Calculated properties

With MACE-MPA-0 (machine-learned potential), we obtain for Heusler GaCo₂Nb a volume of the unit cell of 209.2 Å³, a number of formula units Z of 4 and a volume per atom of 13.07 Å³.
With LDA, we obtain for Sn₄SiGe₃ (R3m) a cell volume (hexagonal axes) of 669.6 Å³, a number of formula units Z of 3 and a volume per atom of 27.90 Å³.
Calculations on Al₅Ni₂Hf (I4/mmm) with r²SCAN yield a unit cell volume (16 atoms) of 228.5 Å³.
Calculations on Na2SrIn2O5 (Cm) with HSE yield a unit cell volume of 265.0 Å³ and a number of formula units Z of 2.
With Stillinger-Weber (force field), we obtain for ZnCdSeTe (P3m1) a cell volume of 111.3 Å³ and a number of formula units Z of 1.
With GGA-PBEsol, we obtain for Ca5Pt4 (C2/m) a volume of the conventional unit cell of 420.0 Å³, a number of formula units Z of 2 and a volume per atom of 23.33 Å³.
Calculations on InPdZr₆ (Pm3̄) with vdW-DF-cx yield a unit cell volume (Z = 1) of 166.4 Å³.
Calculations on CuIr₂Mg₆ (P3̄m1) with HSE yield a unit cell volume of 148.9 Å³, a number of atoms in the cell of 9 and a volume per atom of 16.54 Å³.
With GGA-PBEsol, we obtain for Sc₄CAs₂ (I4/mmm) a unit cell volume of 254.1 Å³, a number of atoms in the cell of 14 and a volume per atom of 18.15 Å³.
With PET-OMat-S (machine-learned potential), we obtain for NbCo2B2 (Fmmm) a unit cell volume of 194.3 Å³, a number of atoms in the cell of 20 and a volume per atom of 9.713 Å³.
With PET-MAD-S 1.6 (machine-learned potential), we obtain for Zr6Ru5Pd (Immm) a conventional cell volume of 426.6 Å³ and a number of atoms in the cell of 24.
With PET-OMat-S+D3(BJ) (machine-learned potential), we obtain for aluminium tribromide (AlBr₃) (C2/m) a unit cell volume of 433.0 Å³ and a number of atoms in the cell of 16.